DFT (PBEsol) predicts that SnHf2SiO8 [Cmmm] has a transverse sound velocity vt of the polycrystalline aggregate of 3.831 km s⁻¹ and a Debye temperature from elastic constants of 569.5 K.